When a barium vacancy (VBa) in monoclinic KBaYSi2O7 (#14) is calculated with DD-RSH-CAM, the charge-state transition level (+2/+1) referenced to the VBM is 0.83 eV, the charge-state transition level (+2/+1) under the CBM is 7.80 eV, the charge-state transition level (+1/0) referenced to the VBM is 2.01 eV, the charge-state transition level (+1/0) under the CBM is 6.62 eV, the charge-state transition level (0/−1) referenced to the VBM is 2.23 eV and the charge-state transition level (0/−1) under the CBM is 6.41 eV.